PBEsol predicts that lanthanum monogermanide (space group #62) has a bulk modulus B0 of 70 GPa.

PBEsol predicts that TiNb3Ga2 (space group #65) has a bulk modulus B0 of 159 GPa.

r2SCAN predicts that SrFeGe2 (space group #11) has a bulk modulus B0 of 62 GPa.

MACE-MPA-0 (machine-learned potential) predicts that KInSi2O6 (space group #15) has a bulk modulus B0 of 100 GPa.